| compound | symmetry | method | shortest Al–Ge distance [Å] | closest Al–Al contact distance [Å] | shortest Sr–Ge distance [Å] |
|---|---|---|---|---|---|
| SrAl$_3$Ge | I4mm, #107 | r2SCAN | 2.62 | 2.63 | 3.38 |